Simulation summary

| formula | space group | method | result |
|---|---|---|---|
| Na₂Ag₂HgCl₆ | C2/m, #12 | r²SCAN+rVV10 | unit-cell volume (22 atoms) 503.4 Å³; volume per atom 22.88 Å³ |
| Sn₂TiSiO₈ | Cmm2, #35 | GGA-PBEsol | unit-cell volume (Z = 2) 253.9 Å³; volume per atom 10.58 Å³ |
| Mn₃Al₂Si₃O₁₂ | Ia-3d, #230 | vdW-DF2 | unit-cell volume 1672 Å³; number of formula units Z 8 |
| defect chalcopyrite CdIn₂Se₄ | - | GGA-PBE | unit-cell volume 425.2 Å³; number of atoms in the cell 14 |
| In₂SnTe₄S | P1, #1 | PET-OMAD-S (machine-learned potential) | unit-cell volume 286.7 Å³; number of formula units Z 1 |
| alpha-TiNBr | Pmmn, #59 | r²SCAN+D4 | unit-cell volume (6 atoms) 110.7 Å³ |
| ordered Hg₀.₅Zn₀.₅S₀.₅Te₀.₅ | I2₁2₁2₁, #24 | DFT-LDA | unit-cell volume 410.3 Å³; number of atoms in the cell 16; volume per atom 25.64 Å³ |
| CdZn3Se2Te2 | P3m1 | Stillinger-Weber (force field) | unit-cell volume (8 atoms) 213.3 Å³ |
| Y₄CS₃ | I4/mmm, #139 | N12 | unit-cell volume (16 atoms) 307.7 Å³ |
| InSn | R-3m, #166 | revTPSS | unit-cell volume (hexagonal axes) 155.3 Å³; number of formula units Z 3 |
| Ca₃Pb₂Sn₄ | Cmmm, #65 | r²SCAN+rVV10 | unit-cell volume (Z = 4) 988.9 Å³ |
| Y₂LuAlO₆ | R-3, #148 | GGA-PBEsol | unit-cell volume (hexagonal axes, 30 atoms) 360.1 Å³ |
| MgZnSi2O6 | P3m1 | r2SCAN meta-GGA | unit-cell volume 94.65 Å³; number of formula units Z 1 |
| GeSi₄ | Imma, #74 | r2SCAN meta-GGA | unit-cell volume 411.9 Å³; number of formula units Z 4; volume per atom 20.60 Å³ |
| Ca₄ZnO₅ | I4/m, #87 | GGA-PBE | unit-cell volume (Z = 2) 267.4 Å³ |
| Au₂B | P6₃/mmc, #194 | GGA-PBEsol | unit-cell volume (6 atoms) 84.46 Å³ |